Simulation summary

- LaAl12 intermetallic [I4/mmm], (100) surface plane: RPBE (remark: on the Al side of (100), nearest to Al) dissociative adsorption barrier of gas-phase H2O (RPBE) 0.43 eV, dissociation barrier of adsorbed H2O (RPBE) 0.55 eV, H2O dissociation TS energy (RPBE) 0.43 eV